DFT results

formula & space group & case & theory & remark & result \\
\hline
HfCa2O4(100) surface & C2/m & - & DFT (r2SCAN) & - & E_surf 0.77 J/m² \\
RhFeCaC2 & I-4m2 & - & r2SCAN+SOC & - & orbital moment μ_L of Fe for b-axis magnetisation 0.052 μB \\
SnHf3O8 & P1 & - & DFT (r2SCAN) & - & stabilisation energy of the self-trapped hole relative to the delocalised hole 0.62 eV; self-trapped hole level depth 1.73 eV \\
BiSn3Te4(10-10) surface & R-3m & 5.3 Å thick & DFT-LDA & doubtful: it includes the strain energy of another functional's geometry & E_surf 0.30 J/m² \\
SnInBa & P-6m2 & - & DFT (r2SCAN) & - & formation energy from the elements -0.65 eV/atom \\
VTi2SiP5 & Pmn21 & - & r2SCAN+rVV10 & - & magnetic moment 0.00 μB per atom \\
VTa4HfC4 & P2/m & neutral carbon self-interstitial, 30-atom supercell, referenced to the pure elements & optB88-vdW & doubtful: it includes the strain energy of another functional's geometry & ΔE_f 0.18 eV \\
Tl2AgPaTe4 & P2/m & - & r2SCAN+rVV10 shifted to the HSE06 gap & - & refractive index at 589 nm for light polarized along b 3.60; refractive index at 589 nm normal to the bc plane 3.75; refractive index for 589 nm light polarised parallel to the c-axis 4.08 \\
Co3B2 & P4/mbm & plane: (0 0 1), along: 1 0 0 & DFT (r2SCAN) & - & ideal strength τ_max for (001)[100] shear 25.0 GPa; shear strain at peak stress 15 % \\
Ga2Se2Te & I41md & [001] axis strained uniaxially by +1% & DFT (r2SCAN) & - & strain energy E_s 0.370 meV/atom; tension-positive uniaxial stress 0.404 GPa \\
Ac2Ce3LaN6 & C2/m & - & DFT (r2SCAN) & - & magnetic moment 0.00 μB per atom \\
Pt2SnSi & P21/m & - & DFT (PBEsol) & - & V/N 17.4 Å³/atom \\
ScAsO4 & Cmcm & - & DFT (r2SCAN) & - & average QTAIM atomic volume of Sc 8.6 Å³; average QTAIM atomic volume of As 7.7 Å³; average QTAIM atomic volume of O 15.1 Å³ \\
SnBaTeO6 & P-31c & holes & r2SCAN+SOC & The holes are so heavy that they may hop rather than move in bands, which the calculation assumes & 900 K Seebeck coefficient when doped to 1e+18 carriers per cubic centimeter 872 μV/K; 900 K Seebeck coefficient when doped to 1e+19 carriers per cubic centimeter 673 μV/K; 900 K Seebeck coefficient when doped to 1e+20 carriers per cubic centimeter 475 μV/K; 900 K Seebeck coefficient when doped to 1e+21 carriers per cubic centimeter 276 μV/K \\
AlCdSbS & R3m & at 600 kelvin & r2SCAN+rVV10 & - & a-axis lattice thermal conductivity of a single 100 nm grain 2.8 W m-1 K-1; κ_L along b in a single 100 nm grain 2.8 W m-1 K-1; κ_L along c in a single 100 nm grain 1.9 W m-1 K-1 \\
MnGa2SeS3 & P1 & at 600 K & DFT (r2SCAN) & - & third-order anharmonic force in classically sampled thermal configurations as a percent of the harmonic force 27; percentage of the inverse lifetime of heat-carrying phonons due to four-phonon collisions 15; 100 × κ_C/(κ_P + κ_C) 3 \\
double perovskite MoNiBa2O6 & - & - & Boltzmann equation in r2SCAN+U & without scattering by spins & ratio of maximum to minimum directional lattice thermal conductivity at 300 K from the Boltzmann transport equation with r2SCAN+U 1.00; κ_lat along the lowest-conductivity axis (T = 300 K, BTE, r²SCAN+U) 6.60 W m-1 K-1; mean phonon thermal conductivity κ_ph at 300 K calculated using r2SCAN with a Hubbard U correction 6.60 W m-1 K-1 \\
Rb2Tl3Br5 & C2/m & - & r2SCAN+rVV10 & - & convex hull distance ΔE_hull 51 meV/atom; cohesive energy 2.93 eV/atom; density 5.25 g cm⁻³; heat of formation with spin-orbit effects included -1.265 eV/atom \\
Sc2SbP & P63/mmc & - & DFT (r2SCAN) & - & ρ × λ (worst axis) 53.5 ×10⁻¹⁶ Ω m² \\
ZnNa2SiTe4 & I-4 & - & DFT (r2SCAN) & - & formation energy from the elements -0.62 eV/atom \\
CoSbP & P21/c & electrons & r2SCAN+SOC & The undoped crystal's own electrons and holes change the coefficient by 10 μV/K or more up to 10¹⁸ per cm³ at 300 K, up to 10²⁰ at 600 K and up to 10²⁰ at 900 K, and the second set's often at heavier doping and lower temperature too. Those values, of which some even have their sign reversed, hang on the gap, and on giving electrons and holes the same relaxation time. r2SCAN usually makes a gap too narrow. HSE06 gives these bands a gap of 0.28 eV & maximum power factor divided by relaxation time at 300 K with a Seebeck coefficient magnitude of at least 100 μV/K 24 ×10¹⁰ W/(m K² s) \\
VTi8Ge2 & C2/m & - & DFT (r2SCAN) & - & ħω_p 1.38 eV; √⟨v_F²⟩ 1.24 ×10⁵ m/s; λ × ρ_0 34.2 ×10⁻¹⁶ Ω m²; lowest plasma frequency ω_p 1.23 eV; largest intraband plasma frequency 1.58 eV; ρ × λ (best axis) 26.8 ×10⁻¹⁶ Ω m² \\
F as an interstitial at the interface of C49-TiSi2(010) on Si(001) & - & 1.69×10¹⁴ per cm² & hybrid DFT (HSE06) & another sort of site lies lower; the contact is strongly strained; this method puts another site lower; a lone dopant may differ; an idealized interface; the same calculation in r2SCAN failed its lab check & segregation energy relative to bulk silicon -1.72 eV; ΔE_seg from C49-TiSi2 -3.82 eV; impurity energy difference between bulk C49-TiSi2 and bulk Si, E(C49-TiSi2) − E(Si) 2.10 eV \\
CrSbO3 & R-3 & - & r2SCAN+U+rVV10 & - & magnetic moment 0.00 μB per atom \\